First-principles data

## NaInSnO4 (Imma), temperature: 300
PET-MAD, anharmonic (SCPH), static frequency at 300 K, on a structure that the potential relaxed and DFT didn't results
static frequency of the lowest-lying zone-centre optic mode at room temperature by SCPH with a machine-learning interatomic potential: 84 1/cm

## ilmenite AgSbO3 (R-3), temperature: 300
PET-MAD, anharmonic (SCPH), static frequency at 300 K, on a structure that the potential relaxed and DFT didn't results
static frequency of the lowest-lying zone-centre optic mode at room temperature by SCPH with a machine-learning interatomic potential: 66 1/cm